DFT results

Crystal, Space group, Method, Result
RbGaH2, Pnma, r²SCAN, cell volume (16 atoms) 317.1 Å³
triclinic Zn₁₂GeSi₅O₂₄, "P1, #1", r2SCANh, unit cell volume (42 atoms) 524.2 Å³
hexagonal close-packed calcium, -, r²SCAN, volume of the unit cell 86.87 Å³; number of atoms in the cell 2
wurtzite zinc telluride, -, GGA-PBEsol, cell volume V (4 atoms) 112.0 Å³; volume per atom 27.99 Å³
rhombohedral Hg₃MgSe₂Te₂, "R3m, #160", HSE12, unit cell volume (hexagonal axes) 755.8 Å³; number of formula units Z 3
tetragonal Sr₂FeO₃I, "I4mm, #107", r2SCAN+U+rVV10, conventional cell volume (14 atoms) 271.7 Å³; volume per atom 19.41 Å³
trigonal Ru₂Pt₇, "P3̄1m, #162", SevenNet-0 (machine-learned potential), cell volume V (9 atoms) 138.6 Å³
NaMnO2, I41/amd, r2SCAN+U, conventional cell volume (Z = 4) 166.4 Å³
orthorhombic MoAl₂, "Pmmn, #59", r2SCAN+rVV10, unit cell volume 91.49 Å³; number of atoms in the cell 6
inverse spinel manganese cobaltite, "Imma, #74", r2SCAN+U+rVV10, conventional cell volume 279.7 Å³; number of atoms in the cell 28
monoclinic Al₄W₃Re₂O₂₁, "Pc, #7", r²SCAN, volume of the conventional unit cell (60 atoms) 792.6 Å³; volume per atom 13.21 Å³
orthorhombic CaPdCd, "Pnma, #62", r²SCAN, unit cell volume (Z = 4) 267.7 Å³; volume per atom 22.31 Å³